DFT results

KBaNpO4 in I4mm | r2SCAN meta-GGA | shortest Np–O distance: 2.00 Å | shortest Ba–O distance: 2.60 Å | shortest K–O distance: 2.66 Å
tetragonal CoCu3Y4 in P4/mmm, No. 123 | r2SCAN meta-GGA | shortest Y–Co distance: 2.95 Å | shortest Y–Cu distance: 2.99 Å
monoclinic Co2Rh in Cm, No. 8 | r2SCAN meta-GGA | first-neighbor distance r(Co–Co): 2.48 Å | shortest Co–Rh distance: 2.51 Å
tetragonal Ca3Pd4Zr in P4/mmm, No. 123 | r2SCAN meta-GGA | shortest Zr–Pd distance: 2.82 Å | shortest Ca–Pd distance: 3.01 Å
tetragonal InRhY2 in P4/mmm, No. 123 | r2SCAN meta-GGA | shortest Y–Rh distance: 2.96 Å | shortest Y–In distance: 3.31 Å
hexagonal DyGa3 in P63/mmc, No. 194 | r2SCAN meta-GGA | first-neighbor distance r(Ga–Ga): 2.63 Å | shortest Dy–Ga distance: 2.97 Å
orthorhombic Au5MgSr12 in Immm, No. 71 | r2SCAN meta-GGA | first-neighbor distance r(Au–Au): 2.96 Å | shortest Sr–Au distance: 3.14 Å | shortest Sr–Mg distance: 3.80 Å
C3H5N13O2 in C2/c | r2SCAN+rVV10 | shortest H–N distance: 1.01 Å | shortest H–O distance: 1.21 Å | first-neighbor distance r(N–N): 1.27 Å | shortest C–N distance: 1.31 Å | shortest O–N distance: 1.31 Å
monoclinic C12H14Br2SiZr in C2/c, No. 15 | r2SCAN+rVV10 | shortest C–H distance: 1.08 Å | first-neighbor distance r(C–C): 1.40 Å | shortest Si–C distance: 1.85 Å | shortest Zr–C distance: 2.48 Å | shortest Zr–Br distance: 2.61 Å
Ca2Ag7 in Cmcm | r2SCAN meta-GGA | first-neighbor distance r(Ag–Ag): 2.73 Å | shortest Ca–Ag distance: 3.18 Å
LaMgAuP2 in P3m1 | r2SCAN meta-GGA | shortest Au–P distance: 2.55 Å | shortest Mg–P distance: 2.55 Å | shortest La–P distance: 2.95 Å
rhombohedral Cu2Rh2Zn3 in R-3m, No. 166 | r2SCAN meta-GGA | shortest Cu–Zn distance: 2.52 Å | shortest Rh–Zn distance: 2.54 Å
monoclinic K2O6P2Sr in C2/m, No. 12 | r2SCAN meta-GGA | shortest P–O distance: 1.53 Å | shortest Sr–O distance: 2.47 Å | shortest K–O distance: 2.84 Å
Rb5GeP3 in Pnma | r2SCAN+rVV10 | shortest Ge–P distance: 2.26 Å | shortest Rb–P distance: 3.36 Å | first-neighbor distance r(Rb–Rb): 3.45 Å
La3Co2Si2N3 in I4/mmm | r2SCAN meta-GGA | shortest Si–N distance: 1.77 Å | shortest Co–Si distance: 2.24 Å | shortest La–N distance: 2.49 Å
monoclinic C7H5CdN3S2 in P21/c, No. 14 | r2SCAN+rVV10 | shortest C–H distance: 1.08 Å | shortest C–N distance: 1.17 Å | shortest C–S distance: 1.63 Å | shortest Cd–N distance: 2.27 Å